{"compound": "Ni₂CoFeB₂", "space_group": "Fmm2", "method": "rVV10", "net magnetic moment [μB per formula unit]": 2.96}
{"compound": "ZrCa₆S₈", "space_group": "Fm-3m", "method": "r2SCAN", "net magnetic moment [μB per formula unit]": 0.00}
{"compound": "Fe4Co6Pd5Pt", "space_group": "P-1", "method": "BEEF-vdW", "remark": "another spin order may be lower", "net magnetic moment [μB per formula unit]": 23.50}
{"compound": "WFeCa₂O₆", "space_group": "P1", "method": "r2SCAN+U", "net magnetic moment [μB per formula unit]": 0.00}
{"compound": "EuTlS₂", "space_group": "R-3m", "method": "r2SCAN+rVV10", "net magnetic moment [μB per formula unit]": 0.00}
{"compound": "V2I3Br", "space_group": "C2/m", "method": "r2SCAN+U+rVV10", "net magnetic moment [μB per formula unit]": 0.00}
{"compound": "Cu3Au-type InNi₃", "method": "rVV10", "net magnetic moment [μB per formula unit]": 0.73}
{"compound": "Ir₉FeTi₂", "space_group": "P4/mmm", "method": "r2SCAN", "net magnetic moment [μB per formula unit]": 3.11}
{"compound": "Ta2AlCo5", "space_group": "C222", "method": "optB86b-vdW", "remark": "another spin order may be lower", "net magnetic moment [μB per formula unit]": 1.82}
{"compound": "TaBiCa₂O₆", "space_group": "R3", "method": "r2SCAN", "net magnetic moment [μB per formula unit]": 0.00}
{"compound": "HgCuO₂", "space_group": "C2/m", "method": "r2SCAN+U", "net magnetic moment [μB per formula unit]": 0.00}
{"compound": "Pd2PbBi", "space_group": "Cmc21", "method": "r2SCAN", "net magnetic moment [μB per formula unit]": 0.00}
{"compound": "Sc2NBr2", "space_group": "R-3m", "method": "rev-vdW-DF2", "net magnetic moment [μB per formula unit]": 0.00}
{"compound": "Ni₃MnBa₄As₄N₂", "space_group": "P1", "method": "r2SCAN", "remark": "doubtful; another spin order may be lower", "net magnetic moment [μB per formula unit]": 2.87}
{"compound": "NpNa₃F₈", "space_group": "I4/mmm", "method": "r2SCAN+U", "net magnetic moment [μB per formula unit]": 2.00}
{"compound": "Mo₂VSn₂Se₁₀", "space_group": "P-3m1", "method": "TM", "remark": "another spin order may be lower", "net magnetic moment [μB per formula unit]": 1.21}